Compound  Symmetry  Theory  Mass density [g/cc]  Mean NN distance [Å]  Unit-cell edge length a [Å]  Lattice parameter c [Å]  ⟨d_NN⟩ (W site, 4-fold coordination) [Å]
tetragonal Cs1 O4 Rb1 W1  I-4  r2SCAN  3.563  2.109  6.792  9.418  1.792